Simulation summary

monoclinic KHo(CO3)2 in C2/c was studied in r2SCAN meta-GGA, where its S_vib(50 K) equals 19 J/(mol K), its S_vib(100 K) equals 64 J/(mol K), its S_vib(200 K) equals 143 J/(mol K), its S_vib(298 K) equals 202 J/(mol K), its S_vib(600 K) equals 332 J/(mol K) and its S_vib(1000 K) equals 444 J/(mol K).